compound, space group, case, theory, result
calcium scandium protactinium sulfide CaSc2PaS6, "R3, #146", -, r²SCAN, "sizes of spin moments (with spin-orbit coupling, Pa) 0.81 μB; net spin moment (with spin-orbit coupling) 0.92 μB per formula unit"
indium gallium antimonide InGa5Sb6, "P3m1, #156", -, r²SCAN, lowest optical phonon at the zone centre (negative if imaginary) 27.61 cm⁻¹
SmOBr, P4/nmm, electrons, r²SCAN + spin-orbit coupling, Seebeck coefficient at 300 K (doping 1e+18 per cm³) -477 μV/K; Seebeck coefficient at 300 K (doping 1e+19 per cm³) -286 μV/K; Seebeck coefficient at 300 K (doping 1e+20 per cm³) -154 μV/K; Seebeck coefficient at 300 K (doping 1e+21 per cm³) -91 μV/K
intermetallic ZrTaMn4, "R3m, #160", -, r²SCAN, absorption of a small sphere in water (400 to 700 nm) 12 μm²/μm³; absorption of a small sphere in water (700 to 1350 nm) 4.4 μm²/μm³